{"compound": "cubic Ba₄As₃", "space_group": "I4̄3d", "method": "r2SCAN+rVV10", "magnetisation μ_0M [T]": 0.016, "spin polarisation at the Fermi level [%]": -20}
{"compound": "Rb2Rh(CO3)2", "space_group": "C2/m", "method": "r²SCAN", "ΔE to next VB (same spin) [eV]": 0.05}
{"compound": "Eu6IO12", "space_group": "R-3", "method": "r²SCAN", "unscreened plasma frequency [eV]": 0.45, "r.m.s. Fermi speed [×10⁵ m/s]": 0.41, "ρ_0λ product [×10⁻¹⁶ Ω m²]": 104, "lowest plasma frequency ω_p [eV]": 0.32, "largest intraband plasma frequency [eV]": 0.51, "product of resistivity and electron mean free path along the most favourable axis [×10⁻¹⁶ Ω m²]": 85.4}
{"compound": "monoclinic RhClIBr", "space_group": "C2", "method": "optB88-vdW", "CBM effective mass [m_0]": 1.14}
{"compound": "Sr3P14", "space_group": "P21/c", "system": "O on P's site, site 4e at 0.25 0.0 0.68", "method": "r2SCAN with HSE06 band edges", "no-phonon line energy for hole trapping by the defect in charge state 0 [eV]": 1.53, "Franck-Condon shift d_FC for capture of a hole by a center of charge 0 [eV]": 1.01, "avg. phonon energy (h⁺ capture at q = 0) [meV]": 15, "lower bound on the HR factor for hole capture at charge 0": 66.7, "classical barrier ΔE_b for non-radiative hole capture in the 0 charge state [eV]": 0.07}
{"compound": "tetragonal HfReIr₂Co₂Al₂", "space_group": "P4̄m2", "method": "PBEsol+DMFT", "maximum long-time d-shell magnetic moment in the paramagnetic phase [μB]": 0.339, "max. d-shell μ_inst [μB]": 1.451, "mass enhancement factor": 1.294}
{"compound": "rhombohedral rubidium beryllium borate fluoride (RbBe₂(BO₃)F₂)", "space_group": "R32", "system": "hole transport", "method": "r2SCAN + spin-orbit coupling", "absolute Seebeck coefficient S(T = 600 K) at doping level N = 1e+18 cm⁻³ [μV/K]": 790, "absolute Seebeck coefficient S(T = 600 K) at doping level N = 1e+19 cm⁻³ [μV/K]": 592, "absolute Seebeck coefficient S(T = 600 K) at doping level N = 1e+20 cm⁻³ [μV/K]": 394, "absolute Seebeck coefficient S(T = 600 K) at doping level N = 1e+21 cm⁻³ [μV/K]": 198}
{"compound": "orthorhombic Tb₂TiO₅", "space_group": "Pnma", "method": "r2SCANh", "volume per atom [A^3/atom]": 13}
{"compound": "trigonal BaBi₂O₆", "space_group": "P3̄1m", "system": "self-trapped hole (STH)", "method": "r²SCAN", "self-trapping energy E_ST [eV]": 0.67, "level energy relative to the VBM (E − E_VBM) [eV]": 2.07, "lattice distortion energy [eV]": 1.40}
{"compound": "triclinic C₂₂H₁₈N₄O₆", "space_group": "P1̄", "method": "r2SCAN+rVV10", "hull distance [meV/atom]": 272, "cohesive energy [eV/atom]": 5.15, "ρ [g/cm^3]": 1.58}
{"compound": "In3GaP2Sb2", "space_group": "R3m", "system": "+3.6% biaxial strain in the (0001) plane", "method": "GGA-PBEsol", "remark": "without LO-TO splitting", "highest-frequency Γ mode without LO–TO splitting [cm^-1]": 326}
{"compound": "tetragonal CaLaH₅", "space_group": "I4₁md", "method": "r²SCAN", "CBM effective mass [m_0]": 0.87}
{"compound": "hexagonal Ga₃Ge", "space_group": "P6₃/mmc", "method": "r²SCAN", "density of electronic states at ε_F [per eV per atom]": 0.40}
{"compound": "orthorhombic ordered Ba₀.₇₅Ca₀.₂₅O(1 0 0)", "space_group": "Amm2", "method": "r²SCAN", "surface formation energy [J/m2]": 0.4}
{"compound": "trigonal Cr₂ZrO₈", "space_group": "P3̄m1", "method": "r2SCAN+rVV10 shifted to the HSE06 gap", "direct absorption edge (α = 1 μm⁻¹) [eV]": 3.46, "calculated absorption edge offset above E_g [eV]": 0.13, "direct absorption edge (α = 10 μm⁻¹) [eV]": 3.74, "direct absorption coefficient at 589 nm [per μm]": 0.00, "theoretical maximum power conversion efficiency of a 0.5 μm thick solar cell from direct absorption [%]": 1.4}
{"compound": "triclinic C₁₈H₁₂Lu₂O₁₄", "space_group": "P1̄", "system": "S(O), site 2i at 0.25 0.99 0.61", "method": "r2SCAN+rVV10 with HSE06 band edges", "ZPL (e⁻ capture at q = +1) [eV]": 3.52, "relaxation energy E_rel (electron capture, initial charge +1) [eV]": 0.75, "mean phonon energy ħω for electron capture at q = +1 [meV]": 77, "photoluminescence peak energy for radiative recombination of a conduction-band electron with the defect in charge state +1 [eV]": 2.77, "PL band width W(300 K) for electron capture by the +1 state [eV]": 0.59}
{"compound": "rock-salt CsBr", "space_group": "Fm-3m", "system": "electrons", "method": "r2SCAN + spin-orbit coupling", "absolute Seebeck coefficient S(T = 300 K) at doping level N = 1e+18 cm⁻³ [μV/K]": -370, "absolute Seebeck coefficient S(T = 300 K) at doping level N = 1e+19 cm⁻³ [μV/K]": -183, "absolute Seebeck coefficient S(T = 300 K) at doping level N = 1e+20 cm⁻³ [μV/K]": -54}
{"compound": "monoclinic MgMn₄O₈", "space_group": "Pm", "method": "r2SCAN+U", "formation energy from the elements [eV/atom]": -2.0}
{"compound": "orthorhombic distrontium silicide", "system": "Ni(Sr), site 4c at 0.15 0.25 0.58", "method": "r2SCAN with HSE06 band edges", "remark": "further charges may be stable", "(+2/0) CTL above the VBM [eV]": 0.39, "(+2/0) CTL below the CBM [eV]": 0.43, "(0/-1) CTL above the VBM [eV]": 0.52, "(0/-1) CTL below the CBM [eV]": 0.30}
{"compound": "CuHPO3·2H2O", "space_group": "P212121", "method": "r²SCAN", "hole mass parallel to the c-axis [m_0]": 3.3}
{"compound": "monoclinic Ga₄SnS₇", "space_group": "Pc", "method": "r²SCAN", "effective mass of electrons along the crystallographic a axis [m_0]": 0.25, "electron effective mass m_e* along the b direction [m_0]": 0.36, "conduction-band effective mass normal to the (001) plane [m_0]": 2.5}
{"compound": "tetragonal MnAgAu₂", "space_group": "P4/mmm", "method": "r²SCAN", "magnetisation μ_0M [T]": 0.75, "spin polarisation at the Fermi level [%]": -13}
{"compound": "hexagonal Sc₂GeTe", "space_group": "P6₃/mmc", "method": "DFT-LDA", "DOS near E_F (about ±0.2 eV) [states/eV per atom]": 0.232}
{"compound": "rhombohedral As₃AlN₄", "space_group": "R3m", "method": "GGA-PBEsol", "remark": "without LO-TO splitting", "highest-frequency Γ mode without LO–TO splitting [cm^-1]": 943}